First-principles data

formula & space group & system & theory & remark & result & experimental value \\
\hline
monoclinic potassium neptunium plutonium oxide K4NpPu3O12 & C2/m, no. 12 & - & r2SCAN & - & shortest Np–O bond length 2.06 Å; shortest Pu–O bond length 2.07 Å; shortest K–O bond length 2.92 Å & - \\
Ta2NiSe7 & C2/m & - & HSE06+SOC & - & Seebeck coefficient S (undoped, DOS scattering, 300 K) -20 μV/K; Seebeck coefficient S (undoped, DOS scattering, 600 K) -34 μV/K; Seebeck coefficient S (undoped, DOS scattering, 900 K) -47 μV/K & - \\
tetragonal yttrium scandium ruthenium boride Y2ScRu5B2 & P4/mbm, no. 127 & - & r2SCAN & - & electric field gradient (EFG) Vzz at boron nuclei 0.12 ×10²¹ V/m²; asymmetry parameter of the electric field gradient at B 0.11; abs(CQ) for B 0.122 MHz; highest B NQR frequency 0.061 MHz & - \\
orthorhombic cesium cerium gold selenide CsCeAuSe3 & Cmcm, no. 63 & - & r²SCAN+rVV10 & - & per-atom electron population of the occupied Cs(5p) states 6.0; band center ε_5p − E_VBM of occupied Cs states -8.15 eV; per-atom electron population of the occupied Ce(5d) states 2.2; per-atom electron population of the occupied Ce(4f) states 1.1; band center ε_4f − E_VBM of occupied Ce states -0.78 eV; per-atom electron population of the occupied Au(5d) states 9.6 & - \\
orthorhombic intermetallic YMgCu & Cmcm, no. 63 & - & r2SCAN & - & average volume per atom 21.2 Å^3/atom & - \\
rhombohedral Pb3Zn2S4Se & R3m, no. 160 & in the unit cell of Pb3Cd2S4Se & PBEsol & - & electron band mass 0.23 m_0 & - \\
hexagonal intermetallic CaAgGa & P-6m2, no. 187 & - & r2SCAN & - & λ at the reflectance dip 620 nm; R_min at the reflectivity dip 52 % & - \\
monoclinic zirconium titanium telluride Zr2TiTe4 & C2/m, no. 12 & - & r²SCAN+rVV10 & - & electronic DOS at the Fermi energy 0.51 per eV per atom & - \\
NiInTeO6 & P42nm & - & r²SCAN+U & - & energy above the ground-state hull 99 meV atom⁻¹; theoretical density 6.45 g cm⁻³; formation enthalpy with spin-orbit coupling -1.286 eV atom⁻¹ & - \\
hexagonal yttrium copper tin selenide Y3CuSnSe7 & P63, no. 173 & - & r2SCAN & - & energy above the ground-state hull 31 meV atom⁻¹; cohesive energy per atom 4.59 eV atom⁻¹; theoretical density 5.66 g cm⁻³; formation enthalpy with spin-orbit coupling -1.483 eV atom⁻¹ & density = 5.8564 g/cm³ (hexagonal, calculated from X-ray cell) \\
monoclinic intermetallic Co4RhIr3 & C2/m, no. 12 & - & r2SCAN & - & asymmetry parameter of the electric field gradient at Rh 0.95 & - \\
SmB3O6 & C2/c & at 600 K & r2SCAN & - & phonon thermal conductivity along the a axis 4.1 W/m-K; κL,b 1.7 W/m-K; lattice thermal conductivity along [001] 1.8 W/m-K & - \\
hexagonal calcium zirconium selenide & P63/mmc, no. 194 & - & r²SCAN+rVV10 & - & abs(CQ) for Zr 26.1 MHz; highest Zr NQR frequency 7.84 MHz; electric field gradient (EFG) Vzz at selenium nuclei -1.59 ×10²¹ V/m²; asymmetry parameter of the electric field gradient at Se 0.25 & - \\
triclinic C3H12N12O3 & P-1, no. 2 & - & r²SCAN+rVV10 shifted to the HSE06 gap & - & photon energy at which the direct absorption coefficient reaches 1 μm⁻¹ 4.58 eV; theoretical energy difference ΔE (absorption onset minus band gap) 0.07 eV; photon energy at which the direct absorption coefficient reaches 10 μm⁻¹ 4.62 eV; α at 589 nm (direct transitions only) 0.00 per μm; theoretical maximum power conversion efficiency of a 0.5 μm thick solar cell from direct absorption 0.0 % & - \\
trigonal lanthanum indium tungsten oxide LaInWO6 & P-31c, no. 163 & - & r2SCAN & - & energy above the ground-state hull 97 meV atom⁻¹; cohesive energy per atom 6.09 eV atom⁻¹; theoretical density 6.89 g cm⁻³; formation enthalpy with spin-orbit coupling -2.604 eV atom⁻¹ & - \\
rhombohedral silicon oxide phosphate & R-3, no. 148 & - & r²SCAN shifted to the HSE06 gap & - & zero-frequency electronic refractive index 1.55; electronic part of the relative permittivity (εel) 2.41; index of refraction at 589 nm 1.56; optical birefringence (λ → ∞) 0.001; birefringence at a wavelength of 589 nm 0.001; Abbe no. 95 & - \\
Sn4TeS3 & Pm & temperature: 600, bands: hse06, carriers: electrons, doping: 19 & AMSET without the carriers' screening of phonons (r²SCAN's bands fitted to HSE06's, with spin-orbit coupling) & - & AMSET-calculated electron mobility μe at 600 K 35 cm²/Vs; AMSET electron mobility along the second-best axis at 600 K 25 cm²/Vs; POP share of the total electron scattering rate at 600 K (pure crystal) 93 %; polar optical phonon scattering rate of electrons in the pure crystal at 600 K 97.8 per ps; μn from AMSET at 600 K and 10¹⁹ electrons/cm³ 32 cm²/Vs; AMSET n-type conductivity at 600 K for n = 10¹⁹ cm⁻³ 52 S/cm & - \\
β-technetium trichloride & - & ultrathin sheet, number of layers: 2 & r²SCAN+D3(BJ) & - & energy of cleavage 0.25 J/m^2 & - \\
Ta3B2(100)/Sr2ZnN2(110) & - & - & r²SCAN+rVV10 with HSE06 band edges & this method failed a lab check: a barrier's change between two metals on one substrate & electron injection barrier 0.02 eV; hole injection barrier 1.60 eV & - \\
trigonal intermetallic La2AgGa3 & P3m1, no. 156 & - & r2SCAN & - & E_form -0.64 eV atom⁻¹ & - \\
cubic ordered In0.25Al0.75P & P-43m, no. 215 & - & r2SCAN & - & binding energy Eb of the Frohlich hole polaron 23 meV; Fröhlich polaron binding energy Ep (electron) 18 meV & - \\
trigonal Er2GeCl2 & P-3m1, no. 164 & - & r²SCAN+rVV10 & 4f levels left out & energy above the ground-state hull 0.0 meV atom⁻¹; theoretical density 6.27 g cm⁻³ & - \\
orthorhombic intermetallic BaCaCu & Cmcm, no. 63 & - & r2SCAN & - & logarithmic volume derivative of the magnetic moment 1.05 & - \\
Rb2Np3IrO12 & R-3m & - & r2SCAN & - & average volume per atom 17.4 Å^3/atom & - \\